## AlAs$_{1-x}$Sb$_{x}$ (x = 0.3125)/AlAs$_{1-x}$Sb$_{x}$ (x = 0.5625) interface on InP(001)
HSE06+SOC results
conduction band offset ΔE$_{c}$ (positive if lower in AlAs$_{0.6875}$Sb$_{0.3125}$): 0.126 eV
valence band offset ΔE$_{v}$ (positive if lower in AlAs$_{0.4375}$Sb$_{0.5625}$): -0.169 eV
calculated band gap of AlAs$_{0.6875}$Sb$_{0.3125}$: 1.523 eV
calculated band gap of AlAs$_{0.4375}$Sb$_{0.5625}$: 1.480 eV

## SrCaMg (space group I4mm)
r2SCAN results
optical absorption per unit volume of a small spherical particle in water between 400 and 700 nm: 54 μm²/μm³
optical absorption per unit volume of a small spherical particle in water between 700 and 1350 nm: 6.1 μm²/μm³

## PtCoY$_{2}$B (space group P4/mmm)
PBEsol results
cell volume per atom: 17.9 Å^3/atom

## SnSr$_{2}$I$_{6}$ (space group C2/m), 2D sheet, 1 layer
rVV10 results
surface ionization potential: 6.30 eV